formula	space group	functional	result
orthorhombic InBi	Immm, no. 71	MACE-MPA-0 (machine-learned potential)	conventional cell volume (Z = 2) 122.4 Å³
orthorhombic YSc3In2N6	Pmmm, no. 47	MACE-MPA-0 (machine-learned potential)	conventional cell volume (12 atoms) 150.6 Å³